a-Nb0.7Ge0.3 was studied in DFT-r2SCAN (remark: a learned potential made the glass), where its states at Fermi level equals 0.61 per eV per atom and its bare Sommerfeld coefficient equals 1.7 ×10⁻⁴ k_B/K per atom. Zr3RuZn2 (P4/mmm) was studied in PBEsol+DMFT, where its electronic heat capacity coefficient γ equals 5.202 mJ/(mol K²). Within DFT-r2SCAN, LaMg3Ag2 (P6/mmm) is found to have an energy above hull of 0.0 meV/atom, a cohesive energy of 2.70 eV/atom, a states at Fermi level of 0.66 per eV per atom, an unenhanced Sommerfeld coefficient of 9.30 mJ/(mol K²) and a density of 5.11 g/cm³. ZrVIr (Imma) was studied in PBEsol+DMFT, where its electronic heat capacity coefficient γ equals 6.039 mJ/(mol K²). Experimentally, Cr2Se3 (γ) has a standard entropy of 178 J/(mol K) (298.15 K, heat capacity below 60 K taken from α phase, magnetic transition subtracted, heat capacity calorimetry). Within DFT-r2SCAN, rhombohedral chromium(III) selenide (Cr2Se3) (R-3) is found to have a vibrational entropy (50 K) of 12.5 J/(mol K), a vibrational entropy (100 K) of 48.5 J/(mol K), a vibrational entropy (200 K) of 113.5 J/(mol K), a vibrational entropy (298 K) of 158.5 J/(mol K), a vibrational entropy (600 K) of 242.5 J/(mol K) and a vibrational entropy (1000 K) of 305.5 J/(mol K). Ti2CrCo (P4/mmm) was studied in PBEsol+DMFT, where its electronic heat capacity coefficient γ equals 10.004 mJ/(mol K²). Within r²SCAN+rVV10, Rb2AgSb (Cmcm) is found to have a vibrational entropy (50 K) of 53.6 J/(mol K), a vibrational entropy (100 K) of 108.8 J/(mol K), a vibrational entropy (200 K) of 173.6 J/(mol K), a vibrational entropy (298 K) of 212.4 J/(mol K), a vibrational entropy (600 K) of 281.6 J/(mol K) and a vibrational entropy (1000 K) of 332.4 J/(mol K). CuGe3 (P-3m1) was studied in PET-MAD, harmonic, at constant volume, on a structure that the potential relaxed and DFT didn't, where its harmonic heat capacity at 298 K by a learned potential equals 92.8 J/(mol K). Within DFT-r2SCAN, La3Pt3Zn (Cmcm) is found to have an energy above hull of 61 meV/atom, a cohesive energy of 5.41 eV/atom, a states at Fermi level of 0.70 per eV per atom, an unenhanced Sommerfeld coefficient of 11.55 mJ/(mol K²), a density of 10.65 g/cm³ and a formation energy with spin-orbit coupling of -1.060 eV/atom. CrSiF6 (P-1) was studied in r²SCAN+U, where its vibrational entropy (50 K) equals 12.8 J/(mol K), its vibrational entropy (100 K) equals 42.4 J/(mol K), its vibrational entropy (200 K) equals 104.8 J/(mol K), its vibrational entropy (298 K) equals 158.4 J/(mol K), its vibrational entropy (600 K) equals 276.8 J/(mol K) and its vibrational entropy (1000 K) equals 373.6 J/(mol K). Within r²SCAN, quasi-harmonic to first order, at constant pressure, with the electrons' part, if any, Sr2PbO4 (strontium orthoplumbate) (Pbam) is found to have a heat capacity at constant pressure at 300 K by r2SCAN of 152.6 J/(mol K). amorphous Zr77Al23 oxynitride with 28% N was studied in r²SCAN+rVV10 (remark: a learned potential made the glass), where its vibrational entropy at 300 K equals 2.12 k_B per atom and its zero-point energy equals 73.2 meV/atom. Cu2HgIn2S5 (Cm) was studied in DFT-r2SCAN, where its isochoric heat capacity (50 K) equals 85 J/(mol K), its isochoric heat capacity (100 K) equals 149 J/(mol K), its isochoric heat capacity (200 K) equals 211 J/(mol K), its isochoric heat capacity (298 K) equals 230 J/(mol K), its isochoric heat capacity (600 K) equals 244 J/(mol K) and its isochoric heat capacity (1000 K) equals 248 J/(mol K). YNiRuGe2 (I-4m2) was studied in DFT-r2SCAN, where its energy above hull equals 26 meV/atom, its cohesive energy equals 5.25 eV/atom, its states at Fermi level equals 0.45 per eV per atom, its unenhanced Sommerfeld coefficient equals 5.35 mJ/(mol K²) and its density equals 7.84 g/cm³. Pd5Au (C2/m) was studied in DFT-r2SCAN, where its energy above hull equals 7 meV/atom, its cohesive energy equals 4.02 eV/atom, its states at Fermi level equals 1.21 per eV per atom, its unenhanced Sommerfeld coefficient equals 17.04 mJ/(mol K²), its density equals 13.12 g/cm³ and its formation energy with spin-orbit coupling equals -0.037 eV/atom. Sr2Ir3AgSb4 (P-4m2) was studied in DFT-r2SCAN, where its energy above hull equals 83 meV/atom, its cohesive energy equals 4.35 eV/atom, its states at Fermi level equals 0.48 per eV per atom, its unenhanced Sommerfeld coefficient equals 11.4 mJ/(mol K²), its density equals 9.74 g/cm³ and its formation energy with spin-orbit coupling equals -0.537 eV/atom. CuAgAu14 (Amm2) was studied in DFT-r2SCAN, where its energy above hull equals 19 meV/atom, its cohesive energy equals 3.42 eV/atom, its states at Fermi level equals 0.22 per eV per atom, its unenhanced Sommerfeld coefficient equals 8.2 mJ/(mol K²), its density equals 17.65 g/cm³ and its formation energy with spin-orbit coupling equals -0.007 eV/atom. Within DFT-r2SCAN, Hf6IrSe2 (P-62m) is found to have an energy above hull of 140 meV/atom, a cohesive energy of 6.35 eV/atom, a states at Fermi level of 0.48 per eV per atom, an unenhanced Sommerfeld coefficient of 10.26 mJ/(mol K²), a density of 13.56 g/cm³ and a formation energy with spin-orbit coupling of -0.755 eV/atom. Sc4TiN4 (I4/m) was studied in DFT-r2SCAN, where its energy above hull equals 69 meV/atom, its cohesive energy equals 6.32 eV/atom, its states at Fermi level equals 0.34 per eV per atom, its unenhanced Sommerfeld coefficient equals 7.29 mJ/(mol K²) and its density equals 4.26 g/cm³. non-crystalline Sb36Se22Te42 was studied in r²SCAN+rVV10 (remark: a learned potential made the glass), where its vibrational entropy at 300 K equals 5.88 k_B per atom and its zero-point energy equals 18.3 meV/atom. Within DFT-r2SCAN, La2Mg6In3 (P-62m) is found to have an energy above hull of 72 meV/atom, a cohesive energy of 2.60 eV/atom, a states at Fermi level of 0.54 per eV per atom, an unenhanced Sommerfeld coefficient of 14.0 mJ/(mol K²) and a density of 4.30 g/cm³. Within r²SCAN+rVV10, harmonic, Cs2Cu3Au3S4 (P-3m1) is found to have a ratio of the lowest phonon gap's upper edge to its lower (1 if there is no gap) by r2SCAN of 2.08, a zero-point energy by r2SCAN of 28.5 meV per atom and a vibrational entropy at 298 K by r2SCAN of 510 J/(mol K). Cs2NaCo(CN)6 (cesium sodium hexacyanocobaltate(III)) (P2_1/c) was studied in DFT-r2SCAN, where its isochoric heat capacity (50 K) equals 102 J/(mol K), its isochoric heat capacity (100 K) equals 170 J/(mol K), its isochoric heat capacity (200 K) equals 253 J/(mol K), its isochoric heat capacity (298 K) equals 294 J/(mol K), its isochoric heat capacity (600 K) equals 341 J/(mol K) and its isochoric heat capacity (1000 K) equals 366 J/(mol K). Within r²SCAN+rVV10, CsAuCl4 (cesium tetrachloroaurate) (C2/c) is found to have an isochoric heat capacity (50 K) of 70.8 J/(mol K), an isochoric heat capacity (100 K) of 104.4 J/(mol K), an isochoric heat capacity (200 K) of 132.0 J/(mol K), an isochoric heat capacity (298 K) of 141.0 J/(mol K), an isochoric heat capacity (600 K) of 147.0 J/(mol K) and an isochoric heat capacity (1000 K) of 148.8 J/(mol K).